| Crystal | Space group | Theory | Remark | Result |
|---|---|---|---|---|
| Cr4Si3 | Cmcm | r²SCAN | - | volume of the unit cell (28 atoms) 360.1 Å³ |
| ordered FeSi0.75Ge0.25 | No. 229 | HSE | - | unit cell volume 165.2 Å³; number of atoms in the cell 16 |
| copper trifluoride | No. 182 | GGA-PBEsol | - | volume of the unit cell 85.44 Å³; number of atoms in the cell 8 |
| Sr6Ag16N | Im-3m | r²SCAN | - | unit cell volume (46 atoms) 1014 Å³ |
| Nb7Co | Pm-3 | MACE-MPA-0 (machine-learned potential) | - | cell volume (Z = 1) 140.3 Å³ |
| V2Mo2O11 | C2 | r2SCAN+U | - | cell volume 403.5 Å³; number of formula units Z 2 |
| Ta4NbV3C4 | No. 6 | MACE-MPA-0 (machine-learned potential) | - | unit cell volume 154.6 Å³; number of atoms in the cell 12 |
| Ga4N3As | No. 25 | SevenNet-l3i5 (machine-learned potential) | - | unit cell volume (8 atoms) 111.9 Å³; volume per atom 13.98 Å³ |
| silicon ditelluride | No. 15 | LDA | - | volume of the conventional unit cell (Z = 4) 391.0 Å³; volume per atom 32.58 Å³ |
| MnCo2Ge | No. 225 | r²SCAN | - | unit cell volume 183.8 Å³; number of atoms in the cell 16 |
| K4ZnAs2 | R-3m | SevenNet-0 (machine-learned potential) | - | volume of the conventional unit cell (hexagonal axes, Z = 3) 805.3 Å³; volume per atom 38.35 Å³ |
| LaAu2Cd | No. 225 | r²SCAN | - | cell volume V (16 atoms) 371.6 Å³ |
| La4ScGa3O12 | No. 2 | PET-OMat-S (machine-learned potential) | - | cell volume (Z = 1) 252.1 Å³ |
| orthorhombic copper metagermanate | - | r2SCAN+rVV10 | not the ground state | cell volume V (10 atoms) 116.5 Å³ |
| RbHf3TiN5 | No. 156 | r²SCAN | - | cell volume V 133.5 Å³; number of atoms in the cell 10; volume per atom 13.35 Å³ |
| SrAg2Al2 | P4/nmm | r²SCAN | - | unit-cell volume (Z = 2) 219.9 Å³ |